{"formula": "Ag2TeF6", "sg": "P42/mnm, no. 136", "xc": "DFT (r2SCAN)", "mean electron mass [m_e]": 1.60}
{"formula": "ErGa", "sg": "Cmcm, no. 63", "xc": "DFT (r2SCAN)", "remark": "4f moments left out", "log moment slope with log volume": -0.38, "hydrostatic bulk modulus [GPa]": 76.6}